We ran Boltzmann equation in r²SCAN+U+rVV10 on Ca<sub>5</sub>MnCl<sub>12</sub> (space group C2/m, monoclinic) (remark: without scattering by spins) and found that its minimum over directions of the lattice thermal conductivity κ<sub>l</sub> at 300 K from Boltzmann transport using r2SCAN with a Hubbard U correction is 0.61 W/m·K, its lattice thermal conductivity anisotropy κ<sub>max</sub>/κ<sub>min</sub> at 300 K (r2SCAN+U, BTE) is 5.77 and its orientation-averaged phonon thermal conductivity at 300 K calculated with vdW-corrected r²SCAN+U is 2.5 W/m·K.